First-principles data

L12 Pd3Sn (Pm-3m), species: O2 / r2SCAN meta-GGA / −ΔE_rxn for O2 uptake 3.79 eV per molecule / gravimetric O2 uptake in the first step 2.9 %
Bi4SeS5 (#12), conduction electrons / HSE06 with spin–orbit coupling / Seebeck coefficient at 900 K and a carrier concentration of 1e+18 cm⁻³ -232 uV/K / Seebeck coefficient at 900 K and a carrier concentration of 1e+19 cm⁻³ -255 uV/K / Seebeck coefficient at 900 K and a carrier concentration of 1e+20 cm⁻³ -165 uV/K
CaPtGa2O5 (#11) / r2SCAN meta-GGA / mean atomic volume 12 Å^3/atom
AcSn5 (#71) / r2SCAN meta-GGA / shear modulus G 26 GPa / Young's modulus E 66 GPa
CaMgSe2 (#166) / PET-OMAD-S (machine-learned potential) (remark: without LO-TO splitting) / highest phonon wavenumber at q = 0 (without LO–TO splitting) 285 1/cm
diamond cubic Si (Fd-3m), Ga on Si's site next to interstitial Fe / HSE06 hybrid DFT / net spin moment at charge +1 4 Bohr magnetons / net spin moment at charge 0 3 Bohr magnetons
nickel diselenite (#15) / r2SCAN+U / AFM–PM transition temperature TN 22 K / mean-field transition temperature TMF 32 K / Curie-Weiss temperature θCW -24 K / bandwidth of spin-wave excitations 9.4 meV / maximum magnon velocity v_max 4.1 km/s / minimum magnon velocity v_min 2.1 km/s
YCuS2 (#156), metal: Li, role: anode / r2SCANh / V_avg (vs. Li, lower cutoff 0.05 V) 0.76 V / Li storage capacity down to 0.05 V 495 mAh/g / volume expansion on discharge to 0.05 V vs. Li metal 66 %
amorphous La2O3, Co on La's site, mean over sites, Fermi level at the valence band's top, against fcc Co and double hcp La / r2SCAN meta-GGA (remark: the same calculation in HSE06 failed its lab check; a learned potential made the glass) / formation energy E^f[X^q] at q = +1 5.42 eV / formation energy E^f[X^q] at q = 0 5.91 eV / formation energy E^f[X^q] at q = -1 7.41 eV / formation energy E^f[X^q] at q = -2 10.11 eV
Na2Cd2PSb (R3m) / r2SCAN meta-GGA (remark: without LO-TO splitting) / highest phonon wavenumber at q = 0 (without LO–TO splitting) 266 1/cm
Ag2ZnF8 (#124) / r2SCAN meta-GGA / enthalpy of formation -1.5 eV per atom
AgNi2Cu3 (#191) / DFT (PBEsol) / lowest q = 0 optical phonon frequency ν_opt (minus sign if imaginary) -92.92 1/cm
SnGe4Se3Te2 (#107) / r2SCAN meta-GGA / lattice parameter along the a axis 4.150 Å / c 30.08 Å / theoretical density 5.779 g/cm3 / mean nearest-neighbour distance 2.681 Å
Zr2Zn3Al (Pmm2) / r2SCAN meta-GGA (remark: metallic, and in good metals electrons carry most of the heat) / bulk modulus divided by modulus of rigidity 1.38 / longitudinal wave speed cL 5.91 km/s / transverse speed of sound 3.59 km/s / Debye sound velocity vD 3.97 km/s / Debye temperature 457 K / κ_min 1.1 W/mK
Y6BiSb2Se3 (#12) / r2SCAN+rVV10 / centre of gravity of the occupied Sb 5s states with respect to the Fermi energy -9.94 eV / number of 5p electrons per antimony atom in filled states 3.9 / centre of gravity of the occupied Sb 5p states with respect to the Fermi energy -2.99 eV / number of 4p electrons per selenium atom in filled states 4.6 / centre of gravity of the occupied Se 4p states with respect to the Fermi energy -5.10 eV
SrCaMnGaO5 (#5), calculated at 600 K / r2SCAN+U / median phonon mean free path for heat conduction 14 nm / median velocity of the phonons responsible for heat conduction 3.4 km/s / median phonon scattering time for heat-carrying modes 3.6 ps
C10H14NO5P (#4) / r2SCAN+rVV10 / electron effective mass along a 1.1 m₀ / electron effective mass me* along the b direction 1.2 m₀
HfZr5In6 (#71) / r2SCAN meta-GGA / ρλ along the worst axis 17.5 ×10⁻¹⁶ Ω m²
Ca2Ga3Ge (#8) / r2SCAN meta-GGA / imaginary part of the interband dielectric function at 0.5 eV 38 / imaginary part of the interband dielectric function at 0.75 eV 34 / imaginary part of the interband dielectric function at 1 eV 29 / imaginary part of the interband dielectric function at 1.25 eV 28 / imaginary part of the interband dielectric function at 1.5 eV 25 / imaginary part of the interband dielectric function at 2 eV 19
La3InSn2 (#62) / r2SCAN meta-GGA / density of states at the Fermi level with spin-orbit coupling 0.52 per eV per atom
HgBeS2 (#122), hole carriers / HSE06 with spin–orbit coupling / largest ratio of power factor to scattering time at 300 K with a thermopower of at least 100 μV/K in magnitude 16 ×10¹⁰ W/(m K² s)
La3Al2MoO9 (#164) / r2SCAN+U / net magnetic moment μ 0.0 μB per atom
Pb2Ge3Si3 (#6) / r2SCAN meta-GGA / mean atomic volume 26 Å^3/atom
BaCaMgF6 (#163) / r2SCAN meta-GGA / stiffness coefficient c11 96.6 GPa / stiffness coefficient c12 52.8 GPa / stiffness coefficient c13 45.5 GPa / stiffness coefficient c33 63.0 GPa / stiffness coefficient c44 32.6 GPa / stiffness coefficient c15 11.0 GPa
K2PdSe2 (Cmc21) / DFT (PBEsol) / electron effective mass m* 0.60 m₀
Mg3HgTe4 (P-43m) / r2SCAN with spin–orbit coupling / intrinsic Seebeck coefficient at 900 K with DOS scattering -754 uV/K
PbBiSbTe (#160) / r2SCAN meta-GGA / enthalpy of formation -0.2 eV per atom
CaYPd2 (#123) / BLYP (remark: doubtful: it includes the strain energy of another functional's geometry) / enthalpy of formation -1.0 eV per atom
Na3WH8 (I-42m) / r2SCAN meta-GGA / me* (∥ ab) 14 m₀ / electron m* (∥ c) 6.4 m₀
VMnIr2 (Pmm2) / r2SCAN meta-GGA / net magnetic moment μ 0.0 μB per atom
amorphous La0.7Y0.3O1.29N0.14 on a SiGe3 substrate / r2SCAN with hybrid band edges (remark: a learned potential made the glass; this method failed its lab check) / conduction-edge offset (La0.7Y0.3O1.29N0.14 relative to SiGe3) 1.809 eV / valence-edge offset (hole barrier) 1.017 eV
bismuth niobate (#88) / DFT (PBEsol) (remark: doubtful: the cell is unstable against strain in DFT) / elastic stiffness c11 195.2 GPa / elastic stiffness c12 138.7 GPa / elastic stiffness c13 72.43 GPa / elastic stiffness c33 163.3 GPa / elastic stiffness c44 25.65 GPa